Computed values

Ba2AgBi3 (Pmm2) by r2SCAN+rVV10 → real permittivity ε′ at 633 nm 7.5, optical dielectric constant (imaginary part, 633 nm) 17
AlCuGeS4 (I-4, no. 82), N_S by DD-RSH-CAM → (−1/0) acceptor level above the valence band 2.25 eV, (−1/0) acceptor level below the conduction band 1.42 eV
Hf3Co4Zn intermetallic (R-3m, no. 166) by MACE-MPA-0 (machine-learned potential) → V/N 14.6 Å^3/atom
Fe7Co (Im-3m) by r2SCAN+rVV10, from the optical spectrum → intraband plasma frequency 6.21 eV
ordered Ga0.8Al0.2Sb (R3m, no. 160), V_Ga, 3a site at x = 0, y = 0, z = 0, growth conditions giving the lowest defect formation energy by r2SCAN+rVV10 with HSE06 band edges (remark: further charges may be stable) → defect formation energy at the valence band maximum (q = -2) 2.53 eV, defect formation energy at the valence band maximum (q = -3) 3.24 eV
2H-aluminium nitride, Mg_Al-Si_Al by HSE06 → total magnetic moment in charge state +1 1 μB, total magnetic moment in charge state 0 0 μB
RbFeMo2O8 (P-3m1) by vdW-DF3-opt2 → formation energy -2.00 eV/atom
Ta2PdAuAl2 (C2/m) by EAM (force field) (remark: doubtful: it relaxed to a cell whose proportions differ from the given one's by over 8%; without LO-TO splitting) → top zone-centre optical mode 413 cm⁻¹
Sc2Pt5Al intermetallic (Pbam, no. 55) by r²SCAN → V/N 15.8 Å^3/atom
calcium gallium nitride Ca3Ga2N4 (C2/c, no. 15), absolute temperature 600 K by r²SCAN → κph ∥ a 2.4 W/mK, b-direction phonon thermal conductivity kph 2.5 W/mK, lattice thermal conductivity along [001] 2.8 W/mK
Al2Si4O10(O2) (P-1) by r2SCAN+rVV10 → average phonon frequency of the Al atoms 452 cm⁻¹, average phonon frequency of the Si atoms 606 cm⁻¹, average phonon frequency of the O atoms 539 cm⁻¹
Rb2Na2HfS4 (C222) by r²SCAN → V/N 32.5 Å^3/atom
C30H24N4 (P-1, no. 2) by r2SCAN+rVV10 → formation energy relative to the convex hull 194 meV/atom, atomisation energy per atom 5.26 eV/atom, volumetric mass density 1.37 g/cm³
Ta3MnRu2 intermetallic (P4/mmm, no. 123), (110) slab, film thickness 4.3 Å by r2SCAN+rVV10 → electronic DOS in a window of about ±0.2 eV centered on the Fermi energy 0.687 states/eV per atom
potassium scandium indium sulfide KSc2InS4 (P-6m2, no. 187) by r2SCAN shifted to the HSE06 gap → calculated absorption threshold measured from the band-gap energy 1.05 eV, direct absorption onset at α = 10 μm⁻¹ 2.97 eV, direct absorption coefficient at 589 nm 0.00 per μm, maximum theoretical PV efficiency for a 0.5-micrometer-thick absorber (direct absorption only) 3.7 %
sodium uranium oxide NaU3O8 (P-62m, no. 189) by r2SCAN+U → total magnetic moment per atom 0.00 μB per atom
BaAl(BO3)F2 (barium aluminum borate difluoride) (P-62c, no. 190), K_Ba by r2SCAN with HSE06 band edges (remark: further charges may be stable) → (−1/0) acceptor level above the valence band 1.74 eV, (−1/0) acceptor level below the conduction band 6.57 eV
SrSeO3 (strontium selenite) (P2_1/m, no. 11), holes by r2SCAN + spin-orbit coupling → thermopower S with 1e+18 carriers/cm³ at 300 K 672 μV K⁻¹, thermopower S with 1e+19 carriers/cm³ at 300 K 474 μV K⁻¹, thermopower S with 1e+20 carriers/cm³ at 300 K 279 μV K⁻¹, thermopower S with 1e+21 carriers/cm³ at 300 K 106 μV K⁻¹
Cr2MoO6 (P42/mnm), temperature: 300 by Boltzmann equation in r2SCAN+U (remark: without scattering by spins) → isotropically averaged lattice contribution to the thermal conductivity at 300 K (DFT+U, r2SCAN functional) 23.3 W/mK, lattice thermal conductivity along the least conductive direction at 300 K (BTE, r2SCAN+U) 22.47 W/mK, ratio of κph along the most conductive direction to that along the least conductive (300 K, Boltzmann equation, r²SCAN+U) 1.11
amorphous (TiO2)0.674(SiO2)0.257(La2O3)0.07 by r2SCAN+rVV10 (remark: a learned potential made the glass; this method failed its lab check; its conductivities tend to be low) → thermal conductivity at 100 K from Allen-Feldman theory 0.427 W/mK, thermal conductivity at 150 K from Allen-Feldman theory 0.612 W/mK, thermal conductivity at 200 K from Allen-Feldman theory 0.747 W/mK, thermal conductivity at 250 K from Allen-Feldman theory 0.845 W/mK, thermal conductivity at 400 K from Allen-Feldman theory 1.01 W/mK, thermal conductivity at 500 K from Allen-Feldman theory 1.06 W/mK
C10H8CdCl2N2 (C2/c) by r2SCAN+rVV10 → mean Bader charge on nitrogen atoms -1.33 e, mean Bader charge on hydrogen atoms 0.10 e, mean Bader charge on cadmium atoms 1.24 e, mean Bader charge on carbon atoms 0.20 e, mean Bader charge on chlorine atoms -0.69 e
calcium potassium selenide CaK2Se2 (P-3m1, no. 164) by HSE06 → calculated direct band gap 3.079 eV, hole effective mass (harmonic mean over directions) 2.346 m0
yttrium scandium oxide Y3ScO6 (R-3, no. 148), V_Y by HSE06 → (0/+1) donor level above the valence band 1.21 eV, (0/+1) donor level below the conduction band 4.98 eV
BaZnV2O7 (barium zinc divanadate) (P2_1/c, no. 14) by r²SCAN → calculated Eg (direct) 3.52 eV
cubic NiSi2(110) covered by hexagonal NbAu2(10-10) by r2SCAN+rVV10 → work of separation (WoS) 3.56 J m⁻², shortest distance across the interface 2.45 angstrom, CPD -0.61 eV
ordered AlSb0.125As0.875 (F-43m, no. 216), Al 2p core level, reference: aluminium, in space group 225 by r²SCAN → core-level binding energy referenced to the VBM 72.84 eV, BE shift 0.14 eV, initial-state shift -0.47 eV, screening contribution to the core-level shift 0.61 eV
lanthanum iron nitride LaFeN2 (P3_121, no. 152), absolute temperature 600 K by r²SCAN → 50% quantile of the κL-weighted phonon frequency distribution for a 100 nm grain size 62 cm⁻¹, 90% quantile of the κL-weighted phonon frequency distribution for a 100 nm grain size 134 cm⁻¹
NbRu (P4/mmm) by r²SCAN → absolute value of the nuclear quadrupole coupling constant of ruthenium 43.0 MHz, highest zero-field quadrupole resonance frequency of the Ru nuclei 12.9 MHz
amorphous (HfO2)0.5(ZrO2)0.31(SiO2)0.19 by r2SCAN+rVV10 (remark: a learned potential made the glass; this method failed its lab check; its conductivities tend to be low) → thermal conductivity at 600 K from Allen-Feldman theory 0.952 W/mK
CaAgSb (Pnma), Te on Sb's site, in the growth that favours it most by r2SCAN with HSE06 band edges (remark: further charges may be stable) → defect formation energy at the valence band maximum (q = +1) 1.16 eV, defect formation energy at the valence band maximum (q = 0) 1.56 eV
rubidium lithium rhodium hydride Rb2LiRhH6 (P-3m1, no. 164) by r²SCAN → V/N 15.1 Å^3/atom
Mg2Ag6Ga (P42/mnm) by r²SCAN → V/N 17.2 Å^3/atom